Computed values

## Zr2Ni (space group C2/m)
DFT-r2SCAN results
mean net atomic charge of Zr from Bader analysis: 0.81 e
mean net atomic charge of Ni from Bader analysis: -1.63 e

## LaCeMo2O8 (space group I-4)
r2SCAN+U results
mean net atomic charge of La from Bader analysis: 2.25 e
mean net atomic charge of Ce from Bader analysis: 2.24 e
mean net atomic charge of Mo from Bader analysis: 2.54 e
mean net atomic charge of O from Bader analysis: -1.20 e

## ScAg3 (space group Pmmn, #59)
DFT-r2SCAN results
mean net atomic charge of Sc from Bader analysis: 1.61 e
mean net atomic charge of Ag from Bader analysis: -0.54 e

## KAsP2S6 (space group P2_1, #4)
r2SCAN+rVV10 results
mean net atomic charge of K from Bader analysis: 0.84 e
mean net atomic charge of As from Bader analysis: 0.94 e
mean net atomic charge of P from Bader analysis: 1.41 e
mean net atomic charge of S from Bader analysis: -0.76 e

## Ba8RhAg2 (space group C2/m, #12)
r2SCAN+rVV10 results
mean net atomic charge of Ba from Bader analysis: 0.58 e
mean net atomic charge of Rh from Bader analysis: -1.92 e
mean net atomic charge of Ag from Bader analysis: -1.35 e

## LaNi2Cu10 (space group Fmmm, #69)
DFT-r2SCAN results
mean net atomic charge of La from Bader analysis: 1.53 e
mean net atomic charge of Ni from Bader analysis: -0.24 e
mean net atomic charge of Cu from Bader analysis: -0.11 e

## UZrS3 (space group Pnma)
DFT-r2SCAN results
mean net atomic charge of U from Bader analysis: 1.86 e
mean net atomic charge of Zr from Bader analysis: 1.95 e
mean net atomic charge of S from Bader analysis: -1.27 e

## ScPd6Cu (space group P4/mmm)
DFT-r2SCAN results
mean net atomic charge of Sc from Bader analysis: 1.67 e
mean net atomic charge of Pd from Bader analysis: -0.33 e
mean net atomic charge of Cu from Bader analysis: 0.30 e

## Y5Ru19P12 (space group P-62m, #189)
DFT-r2SCAN results
mean net atomic charge of Y from Bader analysis: 1.76 e
mean net atomic charge of Ru from Bader analysis: -0.19 e
mean net atomic charge of P from Bader analysis: -0.43 e

## Ca2Pt2In3Ge (space group Cm, #8)
DFT-r2SCAN results
mean net atomic charge of Ca from Bader analysis: 1.40 e
mean net atomic charge of Pt from Bader analysis: -1.49 e
mean net atomic charge of In from Bader analysis: 0.13 e
mean net atomic charge of Ge from Bader analysis: -0.18 e

## Rb3AgPu2Se6 (space group C2/m)
r2SCAN+rVV10 results
mean net atomic charge of Rb from Bader analysis: 0.78 e
mean net atomic charge of Ag from Bader analysis: 0.44 e
mean net atomic charge of Pu from Bader analysis: 1.85 e
mean net atomic charge of Se from Bader analysis: -1.08 e

## Y3SbTe2 (space group P-3m1, #164)
r2SCAN+rVV10 results
mean net atomic charge of Y from Bader analysis: 1.67 e
mean net atomic charge of Sb from Bader analysis: -1.88 e
mean net atomic charge of Te from Bader analysis: -1.57 e

## RbAuBrCl2 (space group C2/m, #12)
r2SCAN+rVV10 results
mean net atomic charge of Rb from Bader analysis: 0.88 e
mean net atomic charge of Au from Bader analysis: 0.54 e
mean net atomic charge of Br from Bader analysis: -0.47 e
mean net atomic charge of Cl from Bader analysis: -0.47 e

## Mg8Ga2Ge (space group C2/m, #12)
DFT-r2SCAN results
mean net atomic charge of Mg from Bader analysis: 1.30 e
mean net atomic charge of Ga from Bader analysis: -3.60 e
mean net atomic charge of Ge from Bader analysis: -3.21 e

## Rb3DySc2Te6 (space group C2/m, #12)
r2SCAN+rVV10 results
mean net atomic charge of Rb from Bader analysis: 0.77 e
mean net atomic charge of Dy from Bader analysis: 1.79 e
mean net atomic charge of Sc from Bader analysis: 1.73 e
mean net atomic charge of Te from Bader analysis: -1.26 e

## Fr2NpS3 (space group C2/c, #15)
r2SCAN+rVV10 results
mean net atomic charge of Fr from Bader analysis: 0.82 e
mean net atomic charge of Np from Bader analysis: 1.94 e
mean net atomic charge of S from Bader analysis: -1.19 e

## RbHoS2 (space group R-3m)
r2SCAN+rVV10 results
mean net atomic charge of Rb from Bader analysis: 0.80 e
mean net atomic charge of Ho from Bader analysis: 1.97 e
mean net atomic charge of S from Bader analysis: -1.39 e

## EuMnSbF (space group P4/nmm, #129)
DFT-r2SCAN results
mean net atomic charge of Eu from Bader analysis: 1.58 e
mean net atomic charge of Mn from Bader analysis: 0.62 e
mean net atomic charge of Sb from Bader analysis: -1.34 e
mean net atomic charge of F from Bader analysis: -0.86 e

## LaSbOSe2 (space group P4/nmm, #129)
r2SCAN+rVV10 results
mean net atomic charge of La from Bader analysis: 2.05 e
mean net atomic charge of Sb from Bader analysis: 1.00 e
mean net atomic charge of O from Bader analysis: -1.34 e
mean net atomic charge of Se from Bader analysis: -0.86 e

## C14H10CuN2O8 (space group P-1, #2)
r2SCAN+rVV10 results
mean net atomic charge of N from Bader analysis: -1.37 e
mean net atomic charge of H from Bader analysis: 0.24 e
mean net atomic charge of Cu from Bader analysis: 1.20 e
mean net atomic charge of C from Bader analysis: 0.64 e
mean net atomic charge of O from Bader analysis: -1.23 e

## ZrPSe (space group Immm, #71)
DFT-r2SCAN results
mean net atomic charge of Zr from Bader analysis: 1.86 e
mean net atomic charge of P from Bader analysis: -0.90 e
mean net atomic charge of Se from Bader analysis: -0.96 e

## CrB (space group Cmcm, #63)
DFT-r2SCAN results
mean net atomic charge of Cr from Bader analysis: 0.84 e
mean net atomic charge of B from Bader analysis: -0.84 e

## Pd6AuGe (space group P4/mmm)
DFT-r2SCAN results
mean net atomic charge of Pd from Bader analysis: -0.06 e
mean net atomic charge of Au from Bader analysis: -0.19 e
mean net atomic charge of Ge from Bader analysis: 0.52 e

## Dy2Rh3Sn5 (space group Cmc2_1, #36)
DFT-r2SCAN results
mean net atomic charge of Dy from Bader analysis: 1.56 e
mean net atomic charge of Rh from Bader analysis: -1.18 e
mean net atomic charge of Sn from Bader analysis: 0.08 e

## NaTl2HgCl5 (space group Cmc2_1, #36)
r2SCAN+rVV10 results
mean net atomic charge of Na from Bader analysis: 0.87 e
mean net atomic charge of Tl from Bader analysis: 0.75 e
mean net atomic charge of Hg from Bader analysis: 0.95 e
mean net atomic charge of Cl from Bader analysis: -0.66 e

## Y4AlSiO8N (space group P2_1/c, #14)
DFT-r2SCAN results
mean net atomic charge of Y from Bader analysis: 2.25 e
mean net atomic charge of Al from Bader analysis: 2.54 e
mean net atomic charge of Si from Bader analysis: 3.28 e
mean net atomic charge of O from Bader analysis: -1.57 e
mean net atomic charge of N from Bader analysis: -2.28 e

## Ag3ZnAl4 (space group Immm, #71)
DFT-r2SCAN results
mean net atomic charge of Ag from Bader analysis: -1.28 e
mean net atomic charge of Zn from Bader analysis: 0.21 e
mean net atomic charge of Al from Bader analysis: 0.91 e

## LiFe6Ge4 (space group R-3m, #166)
DFT-r2SCAN results
mean net atomic charge of Li from Bader analysis: 0.88 e
mean net atomic charge of Fe from Bader analysis: 0.19 e
mean net atomic charge of Ge from Bader analysis: -0.51 e

## Ba3Sr3Sb2As4 (space group P-62m, #189)
r2SCAN+rVV10 results
mean net atomic charge of Ba from Bader analysis: 1.31 e
mean net atomic charge of Sr from Bader analysis: 1.40 e
mean net atomic charge of Sb from Bader analysis: -1.33 e
mean net atomic charge of As from Bader analysis: -1.37 e

## Cr3FeNi12 (space group P4/mmm, #123)
DFT-r2SCAN results
mean net atomic charge of Cr from Bader analysis: 0.84 e
mean net atomic charge of Fe from Bader analysis: 0.53 e
mean net atomic charge of Ni from Bader analysis: -0.25 e

## Zr2Ir5AlB2 (space group P4/mbm, #127)
DFT-r2SCAN results
mean net atomic charge of Zr from Bader analysis: 1.88 e
mean net atomic charge of Ir from Bader analysis: -1.17 e
mean net atomic charge of Al from Bader analysis: 2.12 e
mean net atomic charge of B from Bader analysis: -0.02 e

## IBr2 (space group P-1, #2)
r2SCAN+rVV10 results
mean net atomic charge of I from Bader analysis: 0.51 e
mean net atomic charge of Br from Bader analysis: -0.26 e